Computed values

Ca5Sb2Te2 (Cmce)
functional: r²SCAN+rVV10
elastic tensor component C11: 93.9 GPa
elastic tensor component C12: 22.2 GPa
elastic tensor component C13: 23.2 GPa
elastic tensor component C22: 74.0 GPa
elastic tensor component C23: 16.0 GPa
elastic tensor component C33: 69.9 GPa

Nb2PdSn (Immm)
functional: r²SCAN
elastic tensor component C44: 90.6 GPa
elastic tensor component C55: 99.0 GPa
elastic tensor component C66: 72.4 GPa

Sr5Si4 (C2/m)
functional: r²SCAN
elastic tensor component C44: 40.1 GPa
elastic tensor component C55: 29.0 GPa
elastic tensor component C66: 34.7 GPa
elastic tensor component C15: -7.5 GPa
elastic tensor component C25: 4.4 GPa
elastic tensor component C35: -19.8 GPa

YCrOSe2 (C2/m)
functional: r²SCAN
elastic tensor component C44: 60.3 GPa
elastic tensor component C55: 39.0 GPa
elastic tensor component C66: 70.1 GPa
elastic tensor component C15: -0.7 GPa
elastic tensor component C25: -7.3 GPa
elastic tensor component C35: 14.3 GPa

EuBS3O12 (C2/c)
functional: r²SCAN
elastic tensor component C44: 28.7 GPa
elastic tensor component C55: 25.8 GPa
elastic tensor component C66: 41.4 GPa
elastic tensor component C15: -5.9 GPa
elastic tensor component C25: -6.8 GPa
elastic tensor component C35: -8.8 GPa

CsCl-type calcia
functional: r²SCAN
remark: elastically unstable
elastic tensor component C11: 392 GPa
elastic tensor component C12: -12.8 GPa
elastic tensor component C44: -5.3 GPa

Ba5B4TeO14 (P4/mnc)
functional: r²SCAN
elastic tensor component C11: 106 GPa
elastic tensor component C12: 57.8 GPa
elastic tensor component C13: 53.6 GPa
elastic tensor component C33: 157 GPa
elastic tensor component C44: 30.5 GPa
elastic tensor component C66: 45.4 GPa

CaPt3B (P4mm)
functional: r²SCAN
elastic tensor component C11: 239 GPa
elastic tensor component C12: 147 GPa
elastic tensor component C13: 136 GPa
elastic tensor component C33: 227 GPa
elastic tensor component C44: 21.8 GPa
elastic tensor component C66: 107 GPa

C8H7EuO9S (P-1)
functional: r²SCAN+rVV10
elastic tensor component C44: 10.6 GPa
elastic tensor component C55: 19.0 GPa
elastic tensor component C66: 15.1 GPa
elastic tensor component C14: -2.5 GPa
elastic tensor component C15: 7.2 GPa
elastic tensor component C16: -3.6 GPa

Ti2NbSn (Cmcm)
functional: r²SCAN
elastic tensor component C44: 52.4 GPa
elastic tensor component C55: 46.9 GPa
elastic tensor component C66: 66.7 GPa

Y2MgS3 (P-3m1)
functional: r²SCAN
elastic tensor component C11: 143 GPa
elastic tensor component C12: 49.1 GPa
elastic tensor component C13: 67.2 GPa
elastic tensor component C33: 140 GPa
elastic tensor component C44: 62.4 GPa
elastic tensor component C14: 13.9 GPa

Ca2MgPt2Al3 (Cm)
functional: r²SCAN
elastic tensor component C11: 79.6 GPa
elastic tensor component C12: 32.8 GPa
elastic tensor component C13: 31.0 GPa
elastic tensor component C22: 135 GPa
elastic tensor component C23: 67.5 GPa
elastic tensor component C33: 113 GPa

Ba3CaIr2O9 (P-3m1)
functional: r²SCAN
elastic tensor component C11: 244 GPa
elastic tensor component C12: 90.2 GPa
elastic tensor component C13: 95.9 GPa
elastic tensor component C33: 224 GPa
elastic tensor component C44: 86.4 GPa
elastic tensor component C14: -13.7 GPa

Na3B3O4(OH)4 (Cc)
functional: r²SCAN
elastic tensor component C44: 19.7 GPa
elastic tensor component C55: 31.2 GPa
elastic tensor component C66: 21.0 GPa
elastic tensor component C15: 10.7 GPa
elastic tensor component C25: -5.9 GPa
elastic tensor component C35: -1.8 GPa

ScRh5Ga4 (P4/mmm)
functional: r²SCAN
elastic tensor component C11: 251 GPa
elastic tensor component C12: 173 GPa
elastic tensor component C13: 157 GPa
elastic tensor component C33: 275 GPa
elastic tensor component C44: 75.2 GPa
elastic tensor component C66: 84.6 GPa

AgSnTeSe4 (Imma)
functional: r²SCAN+rVV10
elastic tensor component C44: 20.4 GPa
elastic tensor component C55: 14.2 GPa
elastic tensor component C66: 7.3 GPa